With PBEsol, we obtain for hexagonal AgCu [P6$_{3}$/mmc] a unit cell volume (4 atoms) of 64.19 Å³.
With SCAN+rVV10, we obtain for trigonal HfTiO [P3m1] a unit cell volume (3 atoms) of 40.52 Å³.
Calculations on triclinic Si$_{4}$AsN$_{3}$O$_{2}$ [P1] with r2SCAN yield a cell volume V (10 atoms) of 134.7 Å³ and a volume per atom of 13.47 Å³.
Calculations on Ruddlesden-Popper Ba$_{2}$PbO$_{4}$ with PBE yield a unit cell volume of 258.9 Å³ and a number of formula units Z of 2.